Calculated properties

tetragonal barium trisulfide in P-42_1m, No. 113, conduction electrons; HSE06+SOC; peak relaxation-time-normalized power factor at 600 K with S at least 100 μV K⁻¹ in absolute value: 21 ×10¹⁰ W/(m K² s)
orthorhombic CaMg2ZnF8 in Cmmm, No. 65, conduction electrons; HSE06+SOC; (S²σ/τ)_max at T = 300 K: 3.1 ×10¹⁰ W/(m K² s); (S²σ/τ)_max at T = 600 K: 8.6 ×10¹⁰ W/(m K² s); (S²σ/τ)_max at T = 900 K: 16 ×10¹⁰ W/(m K² s)
rhombohedral CdZnTe2 in R3m, No. 160, conduction electrons; r²SCAN+SOC; (S²σ/τ)_max at T = 300 K: 1.3 ×10¹⁰ W/(m K² s); (S²σ/τ)_max at T = 600 K: 3.4 ×10¹⁰ W/(m K² s); (S²σ/τ)_max at T = 900 K: 8.3 ×10¹⁰ W/(m K² s)
cubic SnF3 in Fm-3m, No. 225, hole-type charge carriers; HSE06+SOC; (S²σ/τ)_max at T = 300 K: 31 ×10¹⁰ W/(m K² s); (S²σ/τ)_max at T = 600 K: 51 ×10¹⁰ W/(m K² s); (S²σ/τ)_max at T = 900 K: 64 ×10¹⁰ W/(m K² s)